DFT results

NaNiO2 (sodium nickel oxide) (space group P2_1/c, #14) | LDA (remark: other calculations of this phase find no net moment) | total spin moment: 0.99 μB/formula unit
CsYVS4 (space group P2_1/m, #11) | r2SCAN+rVV10 | total spin moment: 1.00 μB/formula unit
FeZnO2 (space group P-6m2, #187) | LDA (remark: not the ground state) | total spin moment: 4.02 μB/formula unit
ZrIrH6Te (space group C2/m, #12) | r2SCAN | total spin moment: 0.00 μB/formula unit
BiAuO2 (space group Pnma, #62) | r2SCAN | total spin moment: 0.00 μB/formula unit
Eu2STe (space group P4/mmm, #123) | PBEsol (remark: another spin order may be lower) | total spin moment: 13.91 μB/formula unit
CaFeF5 (space group Immm) | r2SCAN | total spin moment: 0.00 μB/formula unit
Hf2FeNi9 (space group P4/mmm) | HISS | total spin moment: 5.98 μB/formula unit
HfTi4Bi4 (space group I4/m) | r2SCAN | total spin moment: 4.60 μB/formula unit
Bi4Te5 (space group C2/m, #12) | HSE06+D3 | total spin moment: 0.00 μB/formula unit
MnCoNi3 (space group Cm) | PBEsol (remark: another spin order may be lower) | total spin moment: 2.97 μB/formula unit
VP (space group P-6m2) | r2SCAN | total spin moment: 0.00 μB/formula unit
LaAsS (space group P4mm, #99) | r2SCAN+rVV10 | total spin moment: 0.00 μB/formula unit
In2Te2S (space group R3m) | r2SCAN+rVV10 | total spin moment: 0.00 μB/formula unit
VW4S6Se4 (space group P3m1, #156) | r2SCAN+rVV10 (remark: another spin order may be lower) | total spin moment: 1.09 μB/formula unit
KFeSiO4 (space group F-43m, #216) | r2SCAN+U+rVV10 | total spin moment: 0.00 μB/formula unit
2-manganese tetraphosphide | BEEF-vdW | total spin moment: 0.00 μB/formula unit
Mn2Zn3Al3 (space group Pmmm, #47) | r2SCAN (remark: another spin order may be lower) | total spin moment: 5.76 μB/formula unit
CrPt6Pb (space group P4/mmm, #123) | OFR2 (remark: another spin order may be lower) | total spin moment: 2.98 μB/formula unit
Cs2KScBr6 (space group Fm-3m, #225) | r2SCAN+rVV10 | total spin moment: 0.00 μB/formula unit
(NO2)H3F4 (space group R3, #146) | r2SCAN+D4 | total spin moment: 0.00 μB/formula unit
CrSn2TaO6 (space group R3, #146) | r2SCAN | total spin moment: 0.00 μB/formula unit
La6Gd2O11 (space group P-3m1, #164) | r2SCAN | total spin moment: 0.00 μB/formula unit
Rb2ZnTiO4 (space group Cmc21) | r2SCAN | total spin moment: 0.00 μB/formula unit
Sr2Sb2Te (space group I4/mmm, #139) | r2SCAN | total spin moment: 0.00 μB/formula unit
Co4Ni (space group Immm, #71) | vdW-DF-cx | total spin moment: 6.95 μB/formula unit
CaLa2GeO6 (space group R-3, #148) | HSE06 | total spin moment: 0.00 μB/formula unit
Y2NbPd9 (space group P4/mmm, #123) | r2SCAN | total spin moment: 0.00 μB/formula unit
Tm4S3 (space group R-3m, #166) | r2SCAN+D4 (remark: 4f moments left out) | total spin moment: 0.00 μB/formula unit
Na5Co3F12 (space group P-62m, #189) | r2SCAN+U (remark: the magnetic order is undecided) | total spin moment: 10.0 μB/formula unit
Mo2Te3Se (space group Cmce, #64) | r2SCAN+rVV10 | total spin moment: 0.00 μB/formula unit
Cr3FeAs4 (space group P2/m, #10) | r2SCAN | total spin moment: 6.49 μB/formula unit